Computed values

r2SCAN+rVV10 predicts that GaOCl in Pmmn, #59 has a hole density of states mass of 9.5 m_e, an effective density of valence states at 300 K of 7.4e+20 per cm³ and a distance to the next valence band of 0.00 eV. DFT (r2SCAN) predicts that the (10-10) facet of Mg5Rh2 intermetallic in P63/mmc, #194 (half a plane of Mg termination above Mg) has a tensile surface stress averaged over directions of 1.6 N/m. r2SCAN with HSE06 band edges predicts that Zn on Cu's site in Cu2ZnSnS4 in I-4 (site 2c at 0 0.5 0.25) (remark: further charges may be stable) has a transition level above valence band (+1/0) of 1.29 eV and a transition level below conduction band (+1/0) of 0.02 eV. SevenNet-l3i5 (machine-learned potential) predicts that Li2BaSrSb2 in P-4m2 has a lowest optical phonon at the zone centre (negative if imaginary) of 29.96 cm⁻¹. r2SCAN+rVV10 predicts that potassium cerium scandium sulfide (K2CeSc2S6) in C2/m, #12 has a mean Bader basin volume (K) of 21.6 Å³, a mean Bader basin volume (Ce) of 18.1 Å³, a mean Bader basin volume (Sc) of 10.2 Å³ and a mean Bader basin volume (S) of 32.6 Å³. DFT-PBEsol gives magnesium titanium tin carbide (MgTi4SnC2) in P-6m2, #187 a lowest optical phonon at the zone centre (negative if imaginary) of 74.85 cm⁻¹, a resistivity from phonons at 300 K (in the basal plane) of 12.93 μΩ cm, a resistivity from phonons at 300 K (along c) of 91.81 μΩ cm, an electron-phonon coupling constant λ of 0.166 and an electrons' mean free path at 300 K of 11.31 nm. r2SCAN+rVV10 with HSE06 band edges predicts that the TlF3(010)/hexagonal MoTe2(0001) heterojunction has a valence offset (film less substrate) of -3.23 eV and a conduction offset (film less substrate) of -1.20 eV. DFT (r2SCAN) predicts that cesium potassium technetium oxide (CsKTcO4) in P21/m, #11 has a magnetic moment of 0.14 μB per atom. DFT (r2SCAN) gives the (010) surface of Mn2Rh in Cmcm a work function of 4.24 eV. DFT (r2SCAN) gives IrCuZn6 intermetallic in Pmm2, #25 a formation energy of -0.17 eV per atom. DFT (r2SCAN) predicts that RuZn5 intermetallic in Cmmm, #65 has a plasma frequency of 4.81 eV, a rms Fermi velocity of 6.11 ×10⁵ m/s, a resistivity times mean free path of 14.8 ×10⁻¹⁶ Ω m², a lowest plasma frequency of 4.13 eV, a highest plasma frequency of 5.75 eV and a resistivity times mean free path along best axis of 11.5 ×10⁻¹⁶ Ω m². DFT (r2SCAN) gives La2Pd5Si in I4mm a plasma frequency of 1.29 eV, a rms Fermi velocity of 3.68 ×10⁵ m/s, a resistivity times mean free path of 132 ×10⁻¹⁶ Ω m², a lowest plasma frequency of 0.98 eV, a highest plasma frequency of 1.41 eV and a resistivity times mean free path along best axis of 114 ×10⁻¹⁶ Ω m². DFT (r2SCAN) predicts that ScGe in Pnma has a formation energy of -0.88 eV per atom. DFT-PBEsol gives RuPt2Al4 intermetallic in C2/m, #12 a density of 9.282 g/cm³, a mean distance to the nearest neighbour of 2.495 Å, a lattice constant a of 13.27 Å, a lattice constant b of 2.895 Å, a lattice constant c of 6.316 Å and a β of the conventional cell of 117.9 °. DFT (r2SCAN) gives titanium palladium carbide (Ti4PdC2) in Cmcm, #63 a permittivity at 633 nm (ε1) of 2.3 and a permittivity at 633 nm (ε2) of 15. r2SCAN+rVV10 with HSE06 band edges gives AlSb(110) with a hexagonal Co(0001) overlayer (remark: this method failed a lab check: a barrier's change between two metals on one substrate) an electron barrier of 0.926 eV and a hole barrier of 0.628 eV. DFT (r2SCAN) gives the (010) facet of magnesium niobium oxide (MgNb3O8) in Cm, #8 (MgNb3O8 termination above MgNb3O8) a tensile surface stress averaged over directions of 2.1 N/m. DFT (r2SCAN) predicts that Co2HfIn intermetallic in Fm-3m, #225 has a magnetic moment of 0.00 μB per atom. r2SCAN+rVV10 predicts that TiN(100)/CaSe(100) has a shortest distance across of 3.04 Å and an interface dipole of 0.38 eV. DFT (r2SCAN) gives Ti2TaTl intermetallic in Cmcm, #63 a shear modulus of 54 GPa and a Young's modulus of 143 GPa. DFT (r2SCAN) predicts that ZrRhAs in F-43m has a relative energy of the ZrBeSi-type form of 221 meV per atom. DFT (r2SCAN) predicts that Mg12ZnGa3 intermetallic in P4/mmm, #123 has an interband ε2 (3 eV) of 7.1 and an interband ε2 (5 eV) of 1.2. r2SCAN+rVV10 gives C19H12BrN3O2 in P-1 a field gradient Vzz (Br) of 72.4 ×10²¹ V/m², a field gradient's asymmetry (Br) of 0.12, a quadrupole coupling size (Br) of 540 MHz and a highest NQR line (Br) of 271 MHz. r2SCAN+rVV10 predicts that yttrium plutonium iodide (YPu2I6) in C2/m, #12 has a states at the Fermi level of 0.69 per eV per atom.